DFT results

Hf8Pd3In (space group P4/mmm) by DFT (r2SCAN) -> energy above the convex hull 0.0 meV per atom, atomization energy per atom 5.91 eV/atom, density of states at the Fermi level 0.66 per eV per atom, band value of the electronic specific heat coefficient 18.8 mJ/(mol K²), mass density 12.89 g cm⁻³, energy of formation including the spin-orbit interaction -0.443 eV/atom
Ca2FeAlPO3 (space group P4/nmm) by DFT (r2SCAN) -> energy above the convex hull 0.0 meV per atom, atomization energy per atom 5.56 eV/atom, density of states at the Fermi level 0.016 per eV per atom, band value of the electronic specific heat coefficient 0.32 mJ/(mol K²), mass density 3.92 g cm⁻³
YPt2In2 (space group P-3m1) by DFT (r2SCAN) -> energy above the convex hull 45 meV per atom, atomization energy per atom 4.96 eV/atom, density of states at the Fermi level 0.27 per eV per atom, band value of the electronic specific heat coefficient 3.15 mJ/(mol K²), mass density 10.85 g cm⁻³, energy of formation including the spin-orbit interaction -0.876 eV/atom
La3Nb2N6 (space group I4/mmm) by DFT (r2SCAN) -> energy above the convex hull 0.0 meV per atom, atomization energy per atom 6.41 eV/atom, density of states at the Fermi level 0.17 per eV per atom, band value of the electronic specific heat coefficient 4.5 mJ/(mol K²), mass density 6.81 g cm⁻³
ZnIn9Bi2 (space group P4/mmm) by DFT (r2SCAN) -> energy above the convex hull 84 meV per atom, atomization energy per atom 2.25 eV/atom, density of states at the Fermi level 0.45 per eV per atom, band value of the electronic specific heat coefficient 12.8 mJ/(mol K²), mass density 7.83 g cm⁻³, energy of formation including the spin-orbit interaction 0.044 eV/atom
Nb2Ir2Au (space group P4/mbm) by DFT (r2SCAN) -> energy above the convex hull 44 meV per atom, atomization energy per atom 6.55 eV/atom, density of states at the Fermi level 0.63 per eV per atom, band value of the electronic specific heat coefficient 7.45 mJ/(mol K²), mass density 15.09 g cm⁻³, energy of formation including the spin-orbit interaction -0.441 eV/atom
Zr6PdZn5 (space group Immm) by DFT (r2SCAN) -> energy above the convex hull 48 meV per atom, atomization energy per atom 4.13 eV/atom, density of states at the Fermi level 0.60 per eV per atom, band value of the electronic specific heat coefficient 17.0 mJ/(mol K²), mass density 7.35 g cm⁻³
BaIrSn2Ge (space group I4mm) by DFT (r2SCAN) -> energy above the convex hull 0.0 meV per atom, atomization energy per atom 4.49 eV/atom, density of states at the Fermi level 0.40 per eV per atom, band value of the electronic specific heat coefficient 4.70 mJ/(mol K²), mass density 8.53 g cm⁻³, energy of formation including the spin-orbit interaction -0.574 eV/atom
Ca2Pd7GaP3 (space group I-4m2) by DFT (r2SCAN) -> energy above the convex hull 0.0 meV per atom, atomization energy per atom 4.39 eV/atom, density of states at the Fermi level 0.41 per eV per atom, band value of the electronic specific heat coefficient 12.7 mJ/(mol K²), mass density 7.52 g cm⁻³
Ca2Zn2In (space group C2/m) by DFT (r2SCAN) -> energy above the convex hull 55 meV per atom, atomization energy per atom 2.27 eV/atom, density of states at the Fermi level 0.57 per eV per atom, band value of the electronic specific heat coefficient 6.70 mJ/(mol K²), mass density 4.34 g cm⁻³
Ca6AgZn2 (space group Immm) by DFT (r2SCAN) -> energy above the convex hull 39 meV per atom, atomization energy per atom 2.19 eV/atom, density of states at the Fermi level 0.78 per eV per atom, band value of the electronic specific heat coefficient 16.47 mJ/(mol K²), mass density 2.84 g cm⁻³
Sr2Mg5Ag4 (space group Immm) by DFT (r2SCAN) -> energy above the convex hull 74 meV per atom, atomization energy per atom 2.29 eV/atom, density of states at the Fermi level 0.48 per eV per atom, band value of the electronic specific heat coefficient 12.3 mJ/(mol K²), mass density 4.54 g cm⁻³